DFT results

SnTaTe₂ in P6̄m2, no. 187 by r2SCAN+rVV10 => ε1 at 633 nm 4.4, imaginary permittivity ε″ at 633 nm 15
P4₂/nmc ZrO₂(101) with a R3̄ CrBr₃(0001) overlayer by r2SCAN+rVV10 => work of interfacial separation 0.35 J/m², shortest nearest-neighbour distance across the interface 3.32 Å, interfacial dipole energy -0.43 eV
SrFeGa4 in Pmma by r²SCAN => principal component of the electric field gradient at the strontium site 2.03 ×10²¹ V/m², (Vxx − Vyy)/Vzz at the Sr site 1, magnitude of the Sr quadrupole coupling constant 15.0 MHz, position of the highest-frequency peak in the strontium NQR spectrum 2.28 MHz, principal component of the electric field gradient at the iron site -4.36 ×10²¹ V/m², (Vxx − Vyy)/Vzz at the Fe site 0.53
Mg₂ZrIr₃ in Cmmm, no. 65 by r²SCAN => bare Drude plasma energy 5.63 eV, lowest unscreened intraband plasma energy over electric-field directions 5.56 eV, energy of the lowest plasmon mode 15.85 eV, plasmonic quality factor −ε1/ε2 at 633 nm 0.19, fraction of incident sunlight absorbed by an opaque specimen 41 %, luminous transmittance of a 10 nm thick film 27 %
SrBiMnSbO₆ in Pc, no. 7 by r2SCAN+U => energy above the convex hull 1 meV atom⁻¹, mass density 7.08 g/cm3, ΔEf with SOC -2.031 eV atom⁻¹
CdPbC₄N₄S₄ in C2, no. 5 by DD-r2SCANH => theoretical energy band gap 4.82 eV
Ba₃SrAsBiO in Imm2, no. 44 by PBEsol => hole effective mass (harmonic mean over directions) 0.188 m0, arithmetic mean of the Voigt and Reuss shear moduli 20.95 GPa, Hill-averaged Young's modulus 53.14 GPa, max. Γ phonon freq. (computed cell) 275.3 1/cm, E_mix (ref. Sr₄AsBiO and Ba₄AsBiO, both I4mm) -10.82 meV atom⁻¹, ν (Hill average) 0.268
YbS₂Cl₂ in P1̄, no. 2 by HSE06 => max abs(m) in Yb atomic spheres 0.31 μ_B
InAlF4 in C2/m by r2SCAN+rVV10 => nearest-neighbour bond length d(Al–F) 1.77 Å, nearest-neighbour bond length d(In–F) 2.48 Å
MgZn₆S₆Se in R3m, no. 160 by PBEsol => hole effective mass (harmonic mean over directions) 0.417 m0
ordered HfS₁.₂₅Te₀.₇₅ in Pm, no. 6, point defect Sb_Te (site 3 of 3), substituted fraction x = 1/6 by HSE06+D3(BJ) => density of states within about 0.4 eV of the Fermi energy 0.105 states/eV per atom
Lu₂CCl₂ in R3̄m, no. 166 by r2SCAN+SOC (remark: The undoped crystal's own electrons and holes change the coefficient by 10 μV/K or more up to 10¹⁹ per cm³ at 900 K, and the second set's often at heavier doping and lower temperature too. Those values hang on the gap, and on giving electrons and holes the same relaxation time. r2SCAN usually makes a gap too narrow. HSE06 gives these bands a gap of 1.68 eV) => intrinsic a-axis thermopower at 600 K -685 μV/K, intrinsic a-axis thermopower at 900 K -448 μV/K
BaAsF₅ in P1̄, no. 2 by r²SCAN => Bader volume averaged over Ba sites 24.1 Å³, Bader volume averaged over As sites 13.6 Å³, Bader volume averaged over F sites 14.7 Å³
Ba2Au3Ga4Ge in P-4m2 by r²SCAN => bare Drude plasma energy 3.87 eV, lowest unscreened intraband plasma energy over electric-field directions 2.15 eV, energy of the lowest plasmon mode 11.45 eV, plasmonic quality factor −ε1/ε2 at 633 nm 0.40, fraction of incident sunlight absorbed by an opaque specimen 37 %, luminous transmittance of a 10 nm thick film 27 %
Sc3CuAl3Sn2 in P-62m by r²SCAN => imaginary part of the interband dielectric function at 3 eV 18, imaginary part of the interband dielectric function at 5 eV 9.5
C₅H₈N₂O₂ in Pnma, no. 62 by r2SCAN+rVV10 => energy above the convex hull 191 meV atom⁻¹, energy of cohesion 4.59 eV atom⁻¹, mass density 1.46 g/cm3
CrPaOsO₆ in P3̄1c, no. 163 by HSE06 => theoretical smallest direct gap 1.29 eV
Y₅MgIn₃ in P6₃/mcm, no. 193 by r²SCAN => plasma frequency ωp 1.87 eV, square root of the mean-square Fermi velocity 2.60 ×10⁵ m/s, interconnect figure of merit ρλ 40.4 ×10⁻¹⁶ Ω m², ωp,min 1.43 eV, highest plasma frequency ωp in any direction 2.53 eV, ρ × λ (best axis) 23.6 ×10⁻¹⁶ Ω m²
Rh₇Ge in Fm3̄m, no. 225 by r²SCAN => partial DOS of Rh 4d states at EF per eV and Rh atom 0.90, partial DOS of Ge 4s states at EF per eV and Ge atom 0.14, partial DOS of Ge 4p states at EF per eV and Ge atom 0.071
ditungsten nitride in P6₃/mmc, no. 194 by r²SCAN => nearest-neighbour bond length d(W–N) 2.18 Å
lithium thioantimonate in I4/mmm, no. 139, under 6 GPa pressure by LDA (remark: doubtful: the average over energy may be far from the value at the Fermi level itself, and can even change the other way) => density of states within about 0.2 eV of the Fermi energy 0.475 states/eV per atom
P63/mmc Ru(0001) on Pm-3m BaMoO3(111) by r2SCAN+rVV10 => work of interfacial separation 3.41 J/m², shortest nearest-neighbour distance across the interface 2.36 Å, ΔΦ (Ru relative to BaMoO₃) 1.09 eV
Mg3HgS4 in P-43m by PBEsol (remark: doubtful) => hole effective mass (harmonic mean over directions) 0.522 m0
MgB₂C₂ in Pnnm, no. 58, under 10 GPa pressure by PBEsol => lowest Γ-point phonon frequency excluding acoustic modes (imaginary reported as negative) 163.0 1/cm, average lattice thermal conductivity at room temperature 59.03 W m⁻¹ K⁻¹, average κL at room temperature (isotopically pure) 66.68 W m⁻¹ K⁻¹
KLaTa₂O₇ in Amm2, no. 38 by HSE06 => theoretical smallest direct gap 4.10 eV, mass density 6.43 g/cm3, E_hull (compound itself excluded from the hull) 34 meV atom⁻¹
C₉H₁₀N₂O in P1̄, no. 2 by r2SCAN+rVV10 => Bader volume averaged over C sites 9.3 Å³, Bader volume averaged over H sites 5.9 Å³, Bader volume averaged over O sites 17.1 Å³, Bader volume averaged over N sites 12.7 Å³
Fr₂Mn₃Cl₈ in C2/m, no. 12 by r2SCAN+U+rVV10 => number of 3d electrons per manganese atom in filled states 5.2, occupied Mn 3d band center relative to the valence band maximum -2.84 eV, number of 3p electrons per chlorine atom in filled states 5.7, occupied Cl 3p band center relative to the valence band maximum -2.37 eV
(001)-oriented orthorhombic tungsten monoboride surface, top layer half a plane of WB, then WB by r²SCAN => vertical relaxation of surface tungsten (negative towards the centre of the slab) -0.21 Å, vertical relaxation of surface boron (negative towards the centre of the slab) -0.11 Å
Nd₂Cu₂Cd in Cmmm, no. 65 by r²SCAN => stiffness coefficient c44 17.5 GPa, stiffness coefficient c55 25.0 GPa, stiffness coefficient c66 29.8 GPa
calcium cyanamide in P6₃/mmc, no. 194 by PBEsol => lowest Γ-point phonon frequency excluding acoustic modes (imaginary reported as negative) 38.36 1/cm
AuTaS₂ in P6₃/mmc, no. 194 by HSE06 => theoretical energy band gap 0.00 eV
titanium arsenide in P4/nmm, no. 129 by PBEsol => mass density 6.194 g/cm3, average nearest-neighbour interatomic distance 2.565 Å, a 3.521 Å, cell parameter along the c axis 5.312 Å, mean bond length between the Ti site and its 6 nearest neighbours 2.595 Å